DFT results

crystal & symmetry & case & experimental value & method & remark & result \\
\hline
CaO (quicklime) & #194 & - & CaO (rocksalt, Fm-3m): band gap = 6.9 eV & DFT-r2SCAN & - & non-SOC r2SCAN band gap 3.63 eV \\
CsF$_{6}$RuTl & #216 & - & - & WC & - & magnetic moment 0.2 μB/atom \\
AmFeO$_{6}$Te & #163 & - & - & r²SCAN+U & - & Bader volume averaged over Fe sites 7.6 Å3; Bader volume averaged over Am sites 18.4 Å3; Bader volume averaged over Te sites 8.4 Å3; Bader volume averaged over O sites 14.0 Å3 \\
Bi$_{3}$SbSe$_{6}$ & #11 & - & - & HSE06+SOC & - & Seebeck coefficient along the maximum-conductivity direction at zero doping and T = 600 K -497 μV/K; Seebeck coefficient along the maximum-conductivity direction at zero doping and T = 900 K -341 μV/K; intrinsic Seebeck coefficient along the second most conductive axis at 600 K -335 μV/K; intrinsic Seebeck coefficient along the second most conductive axis at 900 K -226 μV/K; Seebeck coefficient α without doping (third most conductive axis, T = 600 K) -223 μV/K; Seebeck coefficient α without doping (third most conductive axis, T = 900 K) -149 μV/K \\
AgF$_{11}$Ir$_{2}$ & #140 & - & - & DFT-r2SCAN & - & absolute local spin moment on Ir including SOC 0.71 μ_B \\
Ca$_{4}$O$_{9}$Ta$_{2}$ & #176 & - & - & DFT-r2SCAN & - & conduction-band density-of-states effective mass 2.1 mₑ; effective conduction band density of states (300 K) 7.8e+19 cm⁻³; CB1–CB2 separation 0.00 eV; hole effective mass 5.2 mₑ; density of states effective mass of holes 10 mₑ; effective valence band density of states (300 K) 8.2e+20 cm⁻³ \\
F$_{4}$LaRb & #62 & - & - & DFT-r2SCAN & - & elastic tensor component C$_{11}$ 98.1 GPa; elastic tensor component C$_{12}$ 48.0 GPa; elastic tensor component C$_{13}$ 44.8 GPa; elastic tensor component C$_{22}$ 120 GPa; elastic tensor component C$_{23}$ 34.1 GPa; elastic tensor component C$_{33}$ 74.7 GPa \\
EuRh$_{6}$Si$_{4}$ & #187 & - & - & DFT-r2SCAN & - & magnetic moment 0.6 μB/atom \\
Y4PtAuSe2 & P2/m & - & - & r²SCAN+rVV10 & - & shear modulus μ 36.0 GPa; tensile modulus 94.1 GPa; lateral contraction ratio ν 0.31; density 7.68 g/cm^3; K 81.1 GPa; universal anisotropy factor A$_{U}$ 1.2 \\
Ag$_{3}$PdSc$_{4}$ & #123 & - & - & DFT-PBEsol & without LO-TO splitting & top zone-centre optical mode 240 1/cm \\
P$_{2}$Pt$_{6}$Sr & #205 & - & - & DFT-r2SCAN & - & unscreened Drude plasma energy 1.94 eV; lowest bulk plasmon energy 23.30 eV; Q$_{LSP}$ (−ε′/ε″) at 633 nm 0.07; total solar absorptance of an opaque surface 45 %; visible light transmittance of a 10 nm film 27 %; average interband ε₂ between 800 and 2500 nm 39 \\
alpha-MnO$_{5}$Te$_{2}$ & - & - & - & r²SCAN+U & - & Mn root mean square displacement (1D RMSD) at 0 K 0.053 Å; Te root mean square displacement (1D RMSD) at 0 K 0.036 Å; O root mean square displacement (1D RMSD) at 0 K 0.061 Å \\
K$_{3}$NpPb$_{2}$Te$_{6}$ & #12 & - & - & r²SCAN+rVV10 & - & g(E$_{F}$) 0.39 per eV per atom \\
MoTi$_{3}$ & #71 & - & - & DFT-r2SCAN & - & V/N 17 Å³/atom \\
MgSb$_{4}$Te$_{7}$ & #164 & - & - & the study of doping limits (r²SCAN+rVV10, against HSE06's band edges) & - & CBM energy minus n-type Fermi-level pinning energy 0.49 eV; Fermi-level limit for hole doping, measured upward from the top of the valence band 0.09 eV \\
CoSi$_{3}$Zr & #65 & - & - & DFT-r2SCAN & - & V/N 15 Å³/atom \\
Ba$_{5}$PSb$_{2}$ & #15 & - & - & r²SCAN+rVV10 & - & Ba–P nearest-neighbor distance 3.13 Å; Ba–Sb nearest-neighbor distance 3.49 Å \\
AsBa$_{4}$I$_{2}$Se & #10 & - & - & r²SCAN+rVV10 & - & calculated band gap with SOC 0.00 eV \\
CdHg$_{2}$SSe$_{2}$ & #36 & - & - & PET-MAD-S 1.6+D3(BJ) (machine-learned potential) & - & V/N 28 Å³/atom \\
ISeV & #119 & - & - & r²SCAN+rVV10 & - & electric field gradient V$_{zz}$ at V 3.46 ×10²¹ V/m²; V-site field-gradient asymmetry parameter 0.92; size of the V NMR quadrupolar coupling C$_{Q}$ 4.35 MHz; highest ν$_{NQR}$(V) 0.848 MHz; electric field gradient V$_{zz}$ at Se -6.75 ×10²¹ V/m²; Se-site field-gradient asymmetry parameter 0.40 \\
SbTbZr & #139 & - & - & r²SCAN+rVV10 & - & ε$_{2}$ at 0.5 eV excluding the intraband (Drude) term 45; ε$_{2}$ at 0.75 eV excluding the intraband (Drude) term 33; ε$_{2}$ at 1 eV excluding the intraband (Drude) term 24; ε$_{2}$ at 1.25 eV excluding the intraband (Drude) term 15; ε$_{2}$ at 1.5 eV excluding the intraband (Drude) term 14; ε$_{2}$ at 2 eV excluding the intraband (Drude) term 14 \\
Al$_{2}$CdTe$_{4}$ & #111 & on the lattice of ZnAl2Te4 & - & evGW0@PBEsol & - & calculated band gap E$_{g}$ 2.3 eV \\
Au$_{2}$MgYZn$_{2}$ & #164 & - & - & DFT-r2SCAN & - & K$_{0}$ 92 GPa \\
ordered In$_{0.25}$Ga$_{0.625}$Al$_{0.125}$ & #2 & - & - & DFT-r2SCAN & - & elastic tensor component C$_{24}$ 0.8 GPa; elastic tensor component C$_{25}$ -0.2 GPa; elastic tensor component C$_{26}$ -3.4 GPa; elastic tensor component C$_{34}$ -11.9 GPa; elastic tensor component C$_{35}$ 10.9 GPa; elastic tensor component C$_{36}$ -5.1 GPa \\
DyCr$_{2}$Si$_{2}$C & #123 & - & - & DFT-r2SCAN & - & shear modulus μ 107 GPa; tensile modulus 262 GPa \\
Ho3CuSiS7 & P63 & - & - & DFT-r2SCAN & - & highest electromechanical coupling k² in the thickness-shear mode 18.9 %; maximum effective transverse piezoelectric stress constant of a clamped thin film 1.49 C/m²; highest piezoelectric harvester figure of merit 12.5 GPa \\
Bi$_{2}$Cs$_{3}$ & #15 & - & - & r²SCAN+rVV10 & - & ρλ figure of merit along the worst transport axis 248 ×10⁻¹⁶ Ω m²; charge-current spin polarization P$_{j}$ -100 % \\
N$_{6}$TaTh$_{2}$V & #14 & - & - & DFT-r2SCAN & - & electric field gradient V$_{zz}$ at Th -25.9 ×10²¹ V/m²; Th-site field-gradient asymmetry parameter 0.76; size of the Th NMR quadrupolar coupling C$_{Q}$ 1949 MHz; highest ν$_{NQR}$(Th) 536 MHz; electric field gradient V$_{zz}$ at Ta 7.33 ×10²¹ V/m²; Ta-site field-gradient asymmetry parameter 0.71 \\
C$_{3}$H$_{12}$F$_{3}$N & #62 & - & - & r²SCAN+rVV10 & - & conduction-band density-of-states effective mass 1.1 mₑ; effective conduction band density of states (300 K) 2.9e+19 cm⁻³; CB1–CB2 separation 0.33 eV; hole effective mass 14 mₑ; density of states effective mass of holes 15 mₑ; effective valence band density of states (300 K) 1.5e+21 cm⁻³ \\
Sr2SiPtO6 & I4/m & - & - & SevenNet-l3i5+D3(BJ) (machine-learned potential) & without LO-TO splitting & top zone-centre optical mode 765 1/cm \\
F$_{6}$LiOs & #148 & - & - & DFT-r2SCAN & - & m$_{h}$ (∥ ab) 11 mₑ; m*$_{h}$,∥c 7.4 mₑ \\
La8CoRh2 & C2/m & - & - & DFT-r2SCAN & - & PDOS(E$_{F}$) of lanthanum 5d orbitals per eV per atom of La 0.92; PDOS(E$_{F}$) of lanthanum 4f orbitals per eV per atom of La 0.082; PDOS(E$_{F}$) of cobalt 3d orbitals per eV per atom of Co 0.22; PDOS(E$_{F}$) of rhodium 4d orbitals per eV per atom of Rh 0.20 \\